(110)-oriented tetragonal CrNbF6 surface [I4/mmm, no. 139], terminated by a half-occupied layer of F over CrNbF4
functional: r2SCAN+U
calculated surface band gap: 0.60 eV

GeO2 (110) (P42/mnm)/ZrO2 (110) (Fm-3m) junction
functional: r2SCAN+rVV10 with HSE06 band edges
valence band offset (GeO2 relative to ZrO2): 0.191 eV
conduction band offset (GeO2 relative to ZrO2): -1.05 eV

orthorhombic LaZn2Ga [Amm2, no. 38]
functional: r2SCAN
C_abs/V of a small sphere in water (400–700 nm): 12 μm²/μm³
C_abs/V of a small sphere in water (700–1350 nm): 3.7 μm²/μm³

rhombohedral Ba3In(BO3)3 [R-3, no. 148], hole carriers
functional: HSE06 + spin-orbit coupling
remark: The holes are so heavy that they may hop rather than move in bands, which the calculation assumes
Seebeck coefficient α for a doping density of 1e+18/cm³ at 600 K: 828 μV K⁻¹
Seebeck coefficient α for a doping density of 1e+19/cm³ at 600 K: 629 μV K⁻¹
Seebeck coefficient α for a doping density of 1e+20/cm³ at 600 K: 431 μV K⁻¹
Seebeck coefficient α for a doping density of 1e+21/cm³ at 600 K: 230 μV K⁻¹

Sr2Ag2PAs [P-6m2]
functional: PBEsol
remark: without LO-TO splitting
top zone-centre optical mode: 226 1/cm

bixbyite Y2O3, interstitial manganese diffusion, charge state +2, unpaired electrons: 5
functional: r2SCAN
3D migration barrier: 0.62 eV

Ni15O16 [P-1]
functional: r2SCAN
ρ_calc: 6.66 g/cm³
ΔE vs. competing phases: 34 meV/atom
cohesive energy per atom: 4.85 eV atom⁻¹
density of states at the Fermi level: 0.35 per eV per atom

rhombohedral Mn2CrVSe6 [R3, no. 146]
functional: r2SCAN
formation energy: -0.82 eV atom⁻¹

monoclinic CrTa4ZrB6 [P2/m, no. 10]
functional: r2SCAN
formation energy: -0.50 eV atom⁻¹

monoclinic Ag2CdSiTe3Se [Cm, no. 8]
functional: r2SCAN+rVV10
min ω_opt(Γ): 25 1/cm
maximum zone-center phonon frequency with LO-TO splitting: 390 1/cm
reciprocal effective permittivity for polarons (1/ε∞ − 1/ε0): 0.0261

Pt (100) (Fm-3m)/SrO (100) (Fm-3m) interface
functional: r2SCAN+rVV10
remark: this method failed a lab check: work of separation
separation work: 1.29 J/m^2

orthorhombic BeP2O6 [C2221, no. 20]
functional: r2SCAN
density-of-states mass of conduction electrons: 0.58 m₀
300 K effective density of conduction-band states NC: 1.1e+19 per cm³
energy offset of the second conduction band from the first: 1.48 eV
mh*: 4.0 m₀
hole DOS effective mass: 3.3 m₀
Nv at 300 K: 1.5e+20 per cm³

anti-Ruddlesden–Popper Ca4Bi2O, bismuth vacancy (VBi), growth conditions giving the lowest defect formation energy
functional: r2SCAN+rVV10 with HSE06 band edges
formation energy (charge +3, Fermi level at VBM): -0.15 eV
formation energy (charge +2, Fermi level at VBM): -0.46 eV
formation energy (charge +1, Fermi level at VBM): -0.07 eV
formation energy (charge 0, Fermi level at VBM): 1.30 eV
formation energy (charge -1, Fermi level at VBM): 3.34 eV

cubic Fr2CeCuCl6 [Fm-3m, no. 225]
functional: HSE06
magnitude of the largest Ce magnetic moment within atomic spheres: 0.98 μB

Rh2FeSi [I4/mmm]
functional: r2SCAN
μ0M: 0.93 T
DOS spin polarization at EF: -15 %

monoclinic ZnTeO4 [C2/c, no. 15], temp. 300 K
functional: r2SCAN
median free path of the heat carriers: 28 nm
median velocity of the phonons responsible for heat conduction: 3.0 km/s
median lifetime of the phonons responsible for heat conduction: 8.5 ps